First-principles data

Formula & Space group & Case & Theory & Remark & Result \\
\hline
a-Al–Hf–Nb–O (13.6 at.% Al, 10.5 at.% Hf, 9.8 at.% Nb and 66 at.% O) & - & - & r2SCAN+rVV10 & a learned potential made the glass & density 5.755 g/cm3; Young modulus 124.354 GPa; average cation coordination 5.512; mean nearest-neighbour bond distance 1.975 Å; E$_{form}$ -3.250 eV atom⁻¹ \\
Sr$_3$Cu$_2$O$_5$ & Immm & $\mathrm{N_{O}}$ (site 2 of 3), 1 in 25 & HSE & - & near-Fermi-level density of states (DOS, window half-width ≈ 0.4 eV) 0.126 states/eV per atom \\
BaTcBr$_6$ & C2/m & - & r2SCAN+rVV10 & - & electric field gradient (EFG) V$_{zz}$ at barium nuclei -6.12 ×10²¹ V/m²; barium electric field gradient (EFG) asymmetry parameter 0.04; magnitude of C$_Q$(Ba) 34.9 MHz; highest-frequency Ba NQR line 17.5 MHz; electric field gradient (EFG) V$_{zz}$ at technetium nuclei 0.75 ×10²¹ V/m²; technetium electric field gradient (EFG) asymmetry parameter 0.20 \\
AgCoF$_6$ & P$\bar{1}$ & - & r2SCAN+U+rVV10 & - & separation of the two highest valence bands in the VBM spin channel 0.57 eV \\
GaNbO4 & P2/c & Mo substituting for Nb, 1 in 8 & GGA-PBEsol & - & total spin moment per cell 1 Bohr magnetons; maximum local spin moment 0.492 Bohr magnetons \\
Nb$_3$Au deposited on a-ZrO$_2$ & - & - & r²SCAN & a learned potential made the glass; this method failed a lab check: effective work function on HfO₂ & WF_eff 4.00 eV \\
Sc$_3$Zr$_3$Ru$_3$CuPt$_2$ & Imm2 & - & GGA-PBEsol & - & density 9.562 g/cm3; mean nearest-neighbor separation 2.782 Å; unit cell dimension a 4.564 Å; cell length b 13.71 Å; cell length c 6.471 Å; mean bond length at the Pt site for 8-fold coordination 2.810 Å \\
KTaO3/CaHfO3 on KTa0.5Sb0.5O3(001) & - & - & a dielectric-dependent hybrid + SOC & - & E$_v$(KTaO$_3$) - E$_v$(CaHfO$_3$) 0.216 eV; calculated energy gap of KTaO$_3$ 3.784 eV; calculated energy gap of CaHfO$_3$ 6.714 eV \\
WMoRhPt & Pmmm & - & r²SCAN & - & per-atom electron population of the occupied W(5d) states 4.8; occupied W 5d band centre relative to E$_F$ -3.21 eV; per-atom electron population of the occupied Mo(4d) states 5.2; occupied Mo 4d band centre relative to E$_F$ -3.04 eV; per-atom electron population of the occupied Rh(4d) states 8.2; occupied Rh 4d band centre relative to E$_F$ -3.41 eV \\
V$_{13}$Rh$_3$ & Amm2 & - & r²SCAN & - & unscreened intraband plasma energy 4.10 eV; smallest principal value of unscreened ħω_p 3.98 eV; lowest plasmon excitation energy 10.38 eV; negative of the ratio of the real to the imaginary part of the permittivity at 633 nm 0.18; solar absorptivity of the opaque material 33 %; light transmittance τ$_v$ of a 10 nm layer 16 % \\
K$_3$NbSe$_4$ & Pnma & $\mathrm{W_{Nb}}$ & r2SCAN+rVV10 with HSE06 band edges & - & full width at half maximum of the emission band at 300 K for hole capture at charge 0 0.31 eV \\
La$_2$CuAg$_2$ & Amm2 & - & r²SCAN & - & N(E$_F$) 0.64 per eV per atom \\
FeAl$_2$ & Fd$\bar{3}$m & - & r²SCAN & - & intensity reflection coefficient at 450 nm 47 %; intensity reflection coefficient at 550 nm 53 %; intensity reflection coefficient at 633 nm 54 %; intensity reflection coefficient at 650 nm 52 % \\
hexagonal Co(0001) on a hexagonal PbI$_2$(0001) [4H polytype] substrate & - & - & r2SCAN+rVV10 with HSE06 band edges & this method failed a lab check: a barrier's change between two metals on one substrate & E$_c$ − E$_F$ at the interface -0.350 eV; E$_F$ − E$_v$ at the interface 2.55 eV \\
triclinic Ca$_2$V$_2$O$_7$(001) with a cubic KH(110) overlayer & - & - & r2SCAN+rVV10 & - & work of separation W$_{sep}$ 0.738 J/m²; shortest interfacial contact distance 2.26 Å; interfacial dipole -0.868 eV \\
NiAgZn$_4$ & C2/m & (100) facet, 8.6 Å film & OFR2 & doubtful: it includes the strain energy of another functional's geometry & surface energy 1.00 J/m² \\